First-principles data

monoclinic Ir4Si5(001)/tetragonal BaS3(100) by r2SCAN+rVV10 with HSE06 band edges (remark: this method failed a lab check: a barrier's change between two metals on one substrate) → n-type Schottky barrier height 0.80 eV, p-type Schottky barrier height 1.66 eV
film of Pt on 6H-SiC(0001) by r2SCAN with HSE06 band edges (remark: this method failed its lab check) → n-type Schottky barrier height 1.67 eV, p-type Schottky barrier height 1.24 eV; vs observed: Pt on SiC (6H): Schottky barrier for electrons = 1.3 eV ((0001) face, n-type, laterally homogeneous, image-force lowering not corrected, BEEM)
film of VN on ZnS(110) by r2SCAN with HSE06 band edges (remark: this method failed a lab check: a barrier's change between two contacts on one III–V crystal; this method failed a lab check: a barrier's change between two nitrides or other such compounds on Si or Ge) → n-type Schottky barrier height 1.39 eV, p-type Schottky barrier height 1.97 eV
orthorhombic Pd3S(001)/pyrochlore Gd2Sn2O7(110) by r2SCAN+rVV10 with HSE06 band edges (remark: this method failed a lab check: a barrier's change between two metals on one substrate; 4f levels left out) → n-type Schottky barrier height 1.74 eV, p-type Schottky barrier height 2.81 eV
film of Ta3Sn on Si(110) by r2SCAN with HSE06 band edges (remark: this method failed its lab check) → n-type Schottky barrier height 0.36 eV, p-type Schottky barrier height 0.75 eV
film of Ag on CdS(10-10) by r2SCAN with HSE06 band edges (remark: this method failed a lab check: a barrier's change between two contacts on one III–V crystal; this method failed a lab check: a barrier's change between two nitrides or other such compounds on Si or Ge) → n-type Schottky barrier height 0.566 eV, p-type Schottky barrier height 1.60 eV; vs observed: Ag on CdS: Schottky barrier for electrons = 0.56 eV (298 K, vacuum-cleaved surface, photoresponse)
P42/mnm IrO2(100) on R3m BaTiO3(11-20) by r2SCAN+rVV10 with HSE06 band edges (remark: this method failed a lab check: a barrier's change between two metals on one substrate) → n-type Schottky barrier height 1.16 eV, p-type Schottky barrier height 2.51 eV
As substituting for Ge at the TiGe2(010)/Ge(001) interface, 1.24×10¹⁴ atoms/cm² by r2SCAN (remark: the Fermi level reaches a band edge; an idealized interface; this method failed its lab check) → electron Schottky barrier height 0.32 eV, hole barrier height 0.03 eV
tetragonal CuAl2(101)/cubic Ca3SnO(100) by r2SCAN+rVV10 with HSE06 band edges (remark: this method failed a lab check: a barrier's change between two metals on one substrate) → n-type Schottky barrier height 0.66 eV, p-type Schottky barrier height -0.42 eV
pyrite-type CuS2(100)/PbFCl-type BaHBr(001) by r2SCAN+rVV10 with HSE06 band edges (remark: this method failed a lab check: a barrier's change between two metals on one substrate) → n-type Schottky barrier height 3.16 eV, p-type Schottky barrier height 0.92 eV
cubic Ca(110)/α-CdP2(100) by r2SCAN+rVV10 with HSE06 band edges (remark: this method failed a lab check: a barrier's change between two metals on one substrate) → n-type Schottky barrier height 0.48 eV, p-type Schottky barrier height 1.64 eV
Pt3Si on c-BN(110) by r2SCAN with HSE06 band edges (remark: this method failed its lab check) → n-type Schottky barrier height 2.72 eV, p-type Schottky barrier height 3.06 eV
P substituting for Si at the TiSi(001)/Si(111) interface, 1.95×10¹⁴ atoms/cm² by HSE06 (remark: an idealized interface; the same calculation in r2SCAN failed its lab check) → electron Schottky barrier height 0.24 eV, hole barrier height 0.91 eV
Fm-3m VN(100) on Fm-3m Cs2SnCl6(100) by r2SCAN+rVV10 with HSE06 band edges (remark: this method failed a lab check: a barrier's change between two metals on one substrate) → n-type Schottky barrier height 0.594 eV, p-type Schottky barrier height 3.33 eV
P6/mmm TaB2(0001) on R-3m Sr3V2O8(01-15), fit 2 by r2SCAN+rVV10 with HSE06 band edges (remark: this method failed a lab check: a barrier's change between two metals on one substrate) → n-type Schottky barrier height 0.944 eV, p-type Schottky barrier height 4.29 eV
film of NbPt2 on Ge(110) by r2SCAN with HSE06 band edges (remark: this method failed its lab check) → n-type Schottky barrier height 0.75 eV, p-type Schottky barrier height -0.09 eV
film of Tl on CdSe(10-10) by r2SCAN with HSE06 band edges (remark: this method failed a lab check: a barrier's change between two contacts on one III–V crystal; this method failed a lab check: a barrier's change between two nitrides or other such compounds on Si or Ge) → n-type Schottky barrier height 0.12 eV, p-type Schottky barrier height 1.29 eV
orthorhombic CrB(010)/cubic ZnSe(110) by r2SCAN+rVV10 with HSE06 band edges (remark: this method failed a lab check: a barrier's change between two metals on one substrate) → n-type Schottky barrier height 0.671 eV, p-type Schottky barrier height 1.67 eV
film of NbB2 on SiGe(001) by r2SCAN with HSE06 band edges (remark: this method failed its lab check) → n-type Schottky barrier height 0.73 eV, p-type Schottky barrier height 0.30 eV
film of Cu on Si(110) by r2SCAN with HSE06 band edges → n-type Schottky barrier height 0.441 eV, p-type Schottky barrier height 0.678 eV; vs observed: Cu on Si: Schottky barrier for electrons = 0.58 eV (n-type, typical value), Schottky barrier for holes = 0.46 eV (p-type)
ZrTe2/InSe monolayer by r2SCAN+rVV10 with HSE06 band edges (remark: this method failed a lab check: a barrier's change between two contacts, against spectra) → n-type Schottky barrier height 0.959 eV, p-type Schottky barrier height 1.45 eV
Fm-3m InTe(110) on Pmmm KAuO2(010), fit 2 by r2SCAN+rVV10 with HSE06 band edges (remark: this method failed a lab check: a barrier's change between two metals on one substrate) → n-type Schottky barrier height 1.96 eV, p-type Schottky barrier height 0.939 eV
B20 PdGa(100)/orthorhombic Ge2ON2(010) by r2SCAN+rVV10 with HSE06 band edges (remark: this method failed a lab check: a barrier's change between two metals on one substrate) → n-type Schottky barrier height 2.11 eV, p-type Schottky barrier height 2.35 eV
tetragonal Ti5Te4(110)/hexagonal SrAgP(10-12) by r2SCAN+rVV10 with HSE06 band edges (remark: this method failed a lab check: a barrier's change between two metals on one substrate) → n-type Schottky barrier height 0.87 eV, p-type Schottky barrier height 0.08 eV